Calculated properties

Within r2SCAN+U+rVV10, a (0 0 1)-oriented titanium(III) chloride surface (space group #15) (terminated by 3 Cl over 2 Ti, pattern: 2 of 2 that end so) is found to have a cleavage energy of 12.8 meV/Å^2 and a scalar surface stress ½ Tr f (positive if tensile) of 0.0 N/m.